When Cu₈Ca₃ (Im3̄m, No. 229) is calculated with r2SCAN, the unit-cell volume is 735.2 Å³ and the number of atoms in the cell is 44.
We ran PBEsol on CuPt₃Ti₄ (Pmmm, No. 47) and found that its unit-cell volume (Z = 1) is 117.2 Å³ and its volume per atom is 14.65 Å³.
We ran r²SCAN+D3(BJ) on TiZrHf₂S₈ (Pm, No. 6) and found that its unit-cell volume is 258.6 Å³ and its number of atoms in the cell is 12.
When AlGa₂As₃ (P3m1, No. 156) is calculated with GFN1-xTB (tight binding), the unit-cell volume (6 atoms) is 139.3 Å³.
We ran r2SCAN on SnGeSi₂O₈ (P3, No. 143) and found that its unit-cell volume is 213.6 Å³ and its number of formula units Z is 1.
When ZrHfSr₂P₄ (Imma, No. 74) is calculated with PBEsol, the unit-cell volume (32 atoms) is 698.3 Å³.
When cubic spinel trigermanium tetranitride is calculated with PBEsol, the unit-cell volume (56 atoms) is 557.4 Å³ and the volume per atom is 9.953 Å³.
We ran optB86b-vdW on Nb₂Ta₂AsP₃ (C2, No. 5) and found that its unit-cell volume is 259.6 Å³ and its number of formula units Z is 2.
When Sn₃SSeTe (I4mm, No. 107) is calculated with HSE06, the unit-cell volume is 343.7 Å³ and the number of formula units Z is 2.
We ran r2SCAN on V₂Nb₂C₃ (C2/m, No. 12) and found that its unit-cell volume is 159.6 Å³ and its number of formula units Z is 2.
We ran rev-vdW-DF2 on Hf2Pt4Se8Te3S (P1) and found that its unit-cell volume is 427.6 Å³, its number of formula units Z is 1 and its volume per atom is 23.76 Å³.
We ran PBEsol on Al₂CuAg (Pmm2, No. 25) and found that its unit-cell volume (Z = 1) is 58.99 Å³ and its volume per atom is 14.75 Å³.
When In₂AlSb₃ (Imm2, No. 44) is calculated with PBEsol, the unit-cell volume (48 atoms) is 1233 Å³.
When Sc4In2O9 (P-3c1) is calculated with r²SCANh, the unit-cell volume (30 atoms) is 359.1 Å³.
We ran revPBE on TiSi (Cmmm) and found that its unit-cell volume (4 atoms) is 59.29 Å³.
We ran MACE-MPA-0 (machine-learned potential) on Ga₃Pt₂ (P3̄m1, No. 164) and found that its unit-cell volume (Z = 1) is 83.65 Å³.
We ran PBE+D3(BJ) on ReTiSe₄ (P6̄m2, No. 187) and found that its unit-cell volume (Z = 1) is 121.6 Å³.
We ran PBE+D3(BJ) on Sb₂Se₃ (antimony(III) selenide) (Pnma, No. 62) and found that its unit-cell volume (20 atoms) is 527.3 Å³ and its volume per atom is 26.37 Å³.
We ran PBE on TaN (tantalum(III) nitride) (P6₃mc, No. 186) and found that its unit-cell volume (4 atoms) is 52.62 Å³.
When Mn₂VO₇P (Cm, No. 8) is calculated with r²SCAN+U, the unit-cell volume (Z = 2) is 265.1 Å³.
We ran HSE06 on SnPb₃Se₄ (P4/mmm, No. 123) and found that its unit-cell volume is 231.2 Å³, its number of atoms in the cell is 8 and its volume per atom is 28.89 Å³.
We ran MACE-MPA-0+D3(BJ) (machine-learned potential) on ZnAgAsO4 (Cmcm) and found that its unit-cell volume (Z = 4) is 349.4 Å³.
When NH₃BH₃ (borane-ammonia complex) (Pmn2₁, No. 31) is calculated with PBE, the unit-cell volume is 146.2 Å³ and the number of formula units Z is 2.
We ran PBEsol on Ir2PdZn3 (P4/mmm) and found that its unit-cell volume (6 atoms) is 80.79 Å³.
When VSrP (P4/nmm, No. 129) is calculated with r²SCAN+rVV10, the unit-cell volume is 142.4 Å³ and the number of atoms in the cell is 6.
When La₃CdO (Pm3̄m, No. 221) is calculated with AM05, the unit-cell volume is 126.1 Å³, the number of atoms in the cell is 5 and the volume per atom is 25.22 Å³.
When Ba2BiSbO6 (R-3) is calculated with r2SCAN, the unit-cell volume (hexagonal axes, 30 atoms) is 471.6 Å³.
When BaAl2Zn2 (I4/mmm) is calculated with rev-vdW-DF2, the unit-cell volume is 226.7 Å³ and the number of atoms in the cell is 10.
We ran LDA on WV₄C₄P (R3̄m, No. 166) and found that its unit-cell volume (hexagonal axes, Z = 3) is 295.8 Å³.
We ran r2SCAN on InPd (Pm3̄m, No. 221) and found that its unit-cell volume is 34.88 Å³ and its number of atoms in the cell is 2.
We ran PET-OMAD-S (machine-learned potential) on In₂AuAsTe₂ (I4̄m2, No. 119) and found that its unit-cell volume is 375.1 Å³ and its number of atoms in the cell is 12.
We ran PBEsol on CeSi (Pnma) and found that its unit-cell volume (Z = 4) is 178.1 Å³ and its volume per atom is 22.26 Å³.